- Po (P3221): PBEsol (remark: without LO-TO splitting) maximum zone-center phonon frequency (no LO-TO splitting) 87 cm-1